DFT results

Q: What does SevenNet-l3i5 (machine-learned potential) give for CsK₃Ag₄F₁₂ (P422)?
A: The volume of the conventional unit cell is 345.2 Å³, the number of atoms in the cell is 20 and the volume per atom is 17.26 Å³.

Task: estimate the r2SCAN result for Ca₂PdZn₄Si₃ (P4̄m2).
Answer: volume of the conventional unit cell (10 atoms) 177.5 Å³